{"formula": "Al2PdBa", "sg": "Cmcm", "xc": "r2SCAN meta-GGA", "elastic constant (C11) [GPa]": 127, "elastic constant (C12) [GPa]": 29.3, "elastic constant (C13) [GPa]": 41.5, "elastic constant (C22) [GPa]": 72.9, "elastic constant (C23) [GPa]": 33.2, "elastic constant (C33) [GPa]": 101}
{"formula": "CuY2", "sg": "I4/mmm", "xc": "r2SCAN meta-GGA", "nearest neighbours (Y–Cu) [Å]": 2.98}